Simulation summary

CoNiAl2 in Fm-3m, #225, in the NiAgAl2 lattice
functional: PBEsol+DMFT
γel: 17.476 mJ/(mol K²)

YZr2N3 in P-3m1, #164, temperature: 300
functional: self-consistent phonons (a learned potential corrected by r²SCAN, on DFT's structure as the potential relaxed it when warm)
S_vib (300 K, SCPH, r2SCAN-corrected MLIP): 115.2 J/(mol K)
lowest temperature of dynamical stability from SCPH with an r2SCAN-corrected MLIP: 0.0 K
anharmonicity measure σ^A at room temperature without zero-point motion (SCPH, r2SCAN-corrected potential): 0.14

FeCo3Sb12 in R-3
functional: r²SCAN
energy above the ground-state hull: 13 meV/atom
atomization energy per atom: 3.18 eV atom⁻¹
density of states at the Fermi level: 0.005 per eV per atom
bare Sommerfeld coefficient: 0.21 mJ/(mol K²)
theoretical density: 7.50 g cm⁻³
energy of formation including the spin-orbit interaction: -0.089 eV atom⁻¹

CsP4N7 in Pnma, #62
functional: r²SCAN
heat capacity Cv at 50 K: 22 J/(mol K)
heat capacity Cv at 100 K: 56 J/(mol K)
heat capacity Cv at 200 K: 122 J/(mol K)
heat capacity Cv at 298 K: 172 J/(mol K)
heat capacity Cv at 600 K: 247 J/(mol K)
heat capacity Cv at 1000 K: 277 J/(mol K)

ZnHfNbC in P2/m, #10
functional: PBEsol+DMFT
γel: 5.732 mJ/(mol K²)

K4CaPu3O8 in R-3m, #166
functional: r²SCAN
energy above the ground-state hull: 0.0 meV/atom
atomization energy per atom: 5.11 eV atom⁻¹
density of states at the Fermi level: 0.46 per eV per atom
bare Sommerfeld coefficient: 17.3 mJ/(mol K²)
theoretical density: 6.50 g cm⁻³
energy of formation including the spin-orbit interaction: -2.739 eV atom⁻¹

PtCo2Ni9 in P4/mmm, at 4 GPa
functional: PBEsol+DMFT
γel: 258.2 mJ/(mol K²)

Y5Rh4Sn in P4/mmm, #123
functional: r²SCAN
energy above the ground-state hull: 43 meV/atom
atomization energy per atom: 5.40 eV atom⁻¹
density of states at the Fermi level: 0.37 per eV per atom
bare Sommerfeld coefficient: 8.7 mJ/(mol K²)
theoretical density: 7.59 g cm⁻³
energy of formation including the spin-orbit interaction: -0.839 eV atom⁻¹

Mg2FeGa3 in P63/mmc, #194
functional: PBEsol+DMFT
γel: 25.506 mJ/(mol K²)

Cs3ThPu2Se6 in C2/m, #12
functional: r²SCAN+rVV10
energy above the ground-state hull: 0.0 meV/atom
atomization energy per atom: 4.54 eV atom⁻¹
density of states at the Fermi level: 0.75 per eV per atom
bare Sommerfeld coefficient: 21.2 mJ/(mol K²)
theoretical density: 6.45 g cm⁻³
energy of formation including the spin-orbit interaction: -1.825 eV atom⁻¹

Ca2Rh2CuSi3 in Amm2, #38
functional: r²SCAN
energy above the ground-state hull: 0.0 meV/atom
atomization energy per atom: 4.94 eV atom⁻¹
density of states at the Fermi level: 0.32 per eV per atom
bare Sommerfeld coefficient: 6.08 mJ/(mol K²)
theoretical density: 5.12 g cm⁻³

Y2AlVO6 in P21/c, #14
functional: r²SCAN+U
heat capacity Cv at 50 K: 17 J/(mol K)
heat capacity Cv at 100 K: 62 J/(mol K)
heat capacity Cv at 200 K: 143 J/(mol K)
heat capacity Cv at 298 K: 187 J/(mol K)
heat capacity Cv at 600 K: 230 J/(mol K)
heat capacity Cv at 1000 K: 242 J/(mol K)

Cu3Ag in P4/nmm
functional: r²SCAN
energy above the ground-state hull: 57 meV/atom
atomization energy per atom: 3.58 eV atom⁻¹
density of states at the Fermi level: 0.29 per eV per atom
bare Sommerfeld coefficient: 2.72 mJ/(mol K²)
theoretical density: 9.59 g cm⁻³

Ba2NiZnN in P4/mmm, #123
functional: r²SCAN
energy above the ground-state hull: 112 meV/atom
atomization energy per atom: 3.34 eV atom⁻¹
density of states at the Fermi level: 0.49 per eV per atom
bare Sommerfeld coefficient: 5.80 mJ/(mol K²)
theoretical density: 5.69 g cm⁻³

MgCuAu4 in C2/m
functional: r²SCAN
energy above the ground-state hull: 39 meV/atom
atomization energy per atom: 3.47 eV atom⁻¹
density of states at the Fermi level: 0.28 per eV per atom
bare Sommerfeld coefficient: 3.96 mJ/(mol K²)
theoretical density: 14.72 g cm⁻³
energy of formation including the spin-orbit interaction: -0.256 eV atom⁻¹

Pd2InSn2 in Pmmn
functional: r²SCAN
energy above the ground-state hull: 62 meV/atom
atomization energy per atom: 3.83 eV atom⁻¹
density of states at the Fermi level: 0.31 per eV per atom
bare Sommerfeld coefficient: 3.60 mJ/(mol K²)
theoretical density: 9.10 g cm⁻³
energy of formation including the spin-orbit interaction: -0.397 eV atom⁻¹

Ta4W3Mo4 in C2/m
functional: PBEsol+DMFT
γel: 13.75 mJ/(mol K²)

Ti5Ga3 in P63/mcm, #193
functional: r²SCAN
heat capacity Cv at 50 K: 37.6 J/(mol K)
heat capacity Cv at 100 K: 108.8 J/(mol K)
heat capacity Cv at 200 K: 167.2 J/(mol K)
heat capacity Cv at 298 K: 184.0 J/(mol K)
heat capacity Cv at 600 K: 195.2 J/(mol K)
heat capacity Cv at 1000 K: 198.4 J/(mol K)

CaNb2O3(PO4)2 in C2/c, #15
functional: r²SCAN
heat capacity Cv at 50 K: 37 J/(mol K)
heat capacity Cv at 100 K: 109 J/(mol K)
heat capacity Cv at 200 K: 213 J/(mol K)
heat capacity Cv at 298 K: 272 J/(mol K)
heat capacity Cv at 600 K: 350 J/(mol K)
heat capacity Cv at 1000 K: 379 J/(mol K)

SrAl4Sb2O12 in I4/m, #87
functional: r²SCAN
lattice vibrational entropy at 50 K: 15 J/(mol K)
lattice vibrational entropy at 100 K: 55 J/(mol K)
lattice vibrational entropy at 200 K: 163 J/(mol K)
lattice vibrational entropy at 298 K: 276 J/(mol K)
lattice vibrational entropy at 600 K: 542 J/(mol K)
lattice vibrational entropy at 1000 K: 768 J/(mol K)

Rh2AgGe in Fm-3m, #225
functional: PBEsol+DMFT
γel: 4.808 mJ/(mol K²)

MoFeSi in F-43m, #216
functional: r²SCAN
lattice vibrational entropy at 50 K: 1.8 J/(mol K)
lattice vibrational entropy at 100 K: 11.4 J/(mol K)
lattice vibrational entropy at 200 K: 39.0 J/(mol K)
lattice vibrational entropy at 298 K: 62.7 J/(mol K)
lattice vibrational entropy at 600 K: 110.7 J/(mol K)
lattice vibrational entropy at 1000 K: 147.9 J/(mol K)

amorphous Si35.7Ba2.7O37N24.7
functional: r²SCAN+rVV10
remark: a learned potential made the glass
vibrational entropy (300 K): 1.56 k_B per atom
vibrational zero-point energy: 105 meV/atom

Sc2Zn5In in Cmcm, #63
functional: r²SCAN
energy above the ground-state hull: 58 meV/atom
atomization energy per atom: 2.54 eV atom⁻¹
density of states at the Fermi level: 0.49 per eV per atom
bare Sommerfeld coefficient: 9.20 mJ/(mol K²)
theoretical density: 6.20 g cm⁻³

Ba8SrMg2 in C2/m, #12
functional: r²SCAN
energy above the ground-state hull: 48 meV/atom
atomization energy per atom: 1.95 eV atom⁻¹
density of states at the Fermi level: 1.03 per eV per atom
bare Sommerfeld coefficient: 26.6 mJ/(mol K²)
theoretical density: 3.33 g cm⁻³

Li3AmSb2 in P-3m1
functional: r²SCAN
energy above the ground-state hull: 1 meV/atom
atomization energy per atom: 2.88 eV atom⁻¹
density of states at the Fermi level: 0.52 per eV per atom
bare Sommerfeld coefficient: 7.32 mJ/(mol K²)
theoretical density: 6.29 g cm⁻³
energy of formation including the spin-orbit interaction: -0.874 eV atom⁻¹

Sc2MoGa3 in R-3m, #166
functional: PBEsol+DMFT
γel: 13.608 mJ/(mol K²)

Mn2CrSi in Fm-3m, #225
functional: r²SCAN
energy above the ground-state hull: 142 meV/atom
atomization energy per atom: 3.77 eV atom⁻¹
density of states at the Fermi level: 0.94 per eV per atom
bare Sommerfeld coefficient: 8.80 mJ/(mol K²)
theoretical density: 5.83 g cm⁻³

W3MoC4 in Amm2, #38
functional: PBEsol+DMFT
γel: 3.192 mJ/(mol K²)

BaCoZn3 in Pm-3m, #221
functional: r²SCAN
energy above the ground-state hull: 132 meV/atom
atomization energy per atom: 2.30 eV atom⁻¹
density of states at the Fermi level: 0.55 per eV per atom
bare Sommerfeld coefficient: 6.50 mJ/(mol K²)
theoretical density: 6.18 g cm⁻³

W2Co3Pt4 in C2/m
functional: PBEsol+DMFT
γel: 43.137 mJ/(mol K²)

magnesite (MgCO3), 15 GPa
functional: GGA-PBEsol
lowest Γ-point phonon frequency excluding acoustic modes (imaginary reported as negative): 223.1 cm-1
mean linear thermal expansivity at room temperature: 6.140 ×10⁻⁶ K⁻¹
overall Grueneisen parameter (T = 300 K): 1.144
isobaric heat capacity at room temperature: 71.45 J/(mol K)
entropy at 298.15 K: 55.95 J/(mol K)
lab value: MgCO3 (R-3c) at ambient pressure: heat capacity = 75.52 J/(mol K) (298 K); MgCO3 (calcite, R-3c) at ambient pressure: linear thermal expansion coefficient = 11 10⁻⁶/K (single value for anisotropic crystal); MgCO3 (magnesite, R-3c) at ambient pressure: Grüneisen parameter = 1.32 (298 K), standard entropy = 65.7 J/(mol K) (298.15 K)